First-principles data

Crystal & Space group & Method & Result \\
\hline
VBO$_{3}$ (vanadium borate) & P2$_{1}$/m & DFT-HSE06 & theoretical least direct gap 3.05 eV \\
Bi$_{3}$Al$_{5}$S$_{12}$ & Ia$\bar{3}$d & DFT-HSE06 & theoretical least direct gap 2.88 eV; theoretical band gap with spin-orbit coupling 2.21 eV; theoretical least direct gap with spin-orbit coupling 2.21 eV \\